DFT results

* Bi2Mg9Te6 [C2], (010) surface: r2SCAN+rVV10 E_surf 0.45 J/m^2